Compound, Space group, Case, Functional, Remark, Result
barium indium arsenide BaInAs, "Pnma, #62", -, r²SCAN+rVV10, -, principal EFG component Vzz at the Ba site 6.50 ×10²¹ V/m²; EFG asymmetry parameter η at the Ba site 0.26; Ba quadrupolar coupling constant CQ (absolute value) 37.1 MHz; maximum barium nuclear quadrupole resonance (NQR) frequency 18.7 MHz; principal EFG component Vzz at the In site 11.2 ×10²¹ V/m²; EFG asymmetry parameter η at the In site 0.30
titanium tin sulfide TiSnS₃, "Pnma, #62", p-type carriers, r²SCAN + SOC, "The undoped crystal's own electrons and holes change the coefficient by 10 μV/K or more up to 10¹⁹ per cm³ at 600 K and up to 10²⁰ at 900 K, and the second set's often at heavier doping and lower temperature too. Those values hang on the gap, and on giving electrons and holes the same relaxation time. r2SCAN usually makes a gap too narrow. HSE06 gives these bands a gap of 0.82 eV", maximum S²σ/τ at 300 K 5.8 ×10¹⁰ W/(m K² s); maximum S²σ/τ at 600 K 12 ×10¹⁰ W/(m K² s); maximum S²σ/τ at 900 K 17 ×10¹⁰ W/(m K² s)
zirconium aluminum antimonide Zr₂AlSb₃, "P4̄m2, #115", -, r2SCAN meta-GGA, -, worst-axis ρ0λ 137 ×10⁻¹⁶ Ω m²
Rb4BaSi3O9, Ama2, -, r2SCAN meta-GGA, -, CBM effective mass 0.45 m_0
zinc nickel manganese telluride ZnNiMnTe₃, "P2₁/m, #11", -, HSE06 hybrid DFT, -, calculated band gap Eg 0.00 eV
ordered Ga₀.₂₅Al₀.₇₅Sb, "P4̄3m, #215", T = 300 K, r²SCAN+rVV10, -, median mean free path of heat-carrying phonons 750 nm; median group velocity vg of the heat carriers 2.5 km s⁻¹; median lifetime of heat-carrying phonons 340 ps
La-Ti-Ir compound LaTiIr, "P4/nmm, #129", -, r2SCAN meta-GGA, -, Fermi-level density of states 1.26 per eV per atom
Gd₃NOSe₂, "C2/m, #12", -, r²SCAN and HSE06, -, optical dielectric constant 5.92; ionic dielectric constant ε_ion 9.95; optical refractive index 2.43; n_max − n_min 0.081; R (below Eg) 0.174; αe 22.2 Å³ per formula unit
francium ruthenium oxide Fr₃Ru₂O₈, "R3̄m, #166", -, HSE06 hybrid DFT, -, calculated Eg (one spin channel) 4.01 eV
lithium promethium terbium sulfide Li₃PmTb₂S₆, "C2/m, #12", -, r2SCAN meta-GGA, 4f levels left out, E_hull 3 meV/atom; crystallographic density Dx 4.45 g/cc
C₆H₂Al₂Cl₂O₄, "P1̄, #2", -, r2SCAN meta-GGA, -, CBM effective mass 1.95 m_0
hafnium oxide HfO₂, "Pca2₁, #29", Al–Ti defect pair (AlHf–TiHf), PBE0, the host may rearrange around Al_Hf–Ti_Hf(+1), E(+/0) - E_VBM 1.00 eV
Mo-Pd-Pt compound MoPd₃Pt₄, "I4/mmm, #139", -, r2SCAN meta-GGA, -, mean atoms-in-molecules (AIM) charge on Mo 1.28 e; mean atoms-in-molecules (AIM) charge on Pd 0.02 e; mean atoms-in-molecules (AIM) charge on Pt -0.33 e
ErAgW2O8, C2/m, at 300 K, r2SCAN meta-GGA, -, lattice contribution to the thermal conductivity 1.4 W/(m·K); isotope-pure lattice thermal conductivity (LTC) 1.4 W/(m·K); lattice thermal conductivity at a grain size of 100 nm 1.3 W/(m·K); thermal diffusivity α (lattice only) 0.57 mm²/s; CV/V 2.52 MJ/(m³ K); anharmonic phonon line width in % of frequency (heat-capacity-weighted average) 3.3
scandium chromium phosphide ScCrP, "P6̄2m, #189", -, r2SCAN meta-GGA, -, atomic volume 15.1 Å3/atom
CaPd2Ag, P4/mmm, -, r2SCAN meta-GGA, -, principal EFG component Vzz at the Ca site -0.34 ×10²¹ V/m²; EFG asymmetry parameter η at the Ca site 0.00; Ca quadrupolar coupling constant CQ (absolute value) 0.337 MHz; maximum calcium nuclear quadrupole resonance (NQR) frequency 0.072 MHz; principal EFG component Vzz at the Pd site -9.25 ×10²¹ V/m²; EFG asymmetry parameter η at the Pd site 0.17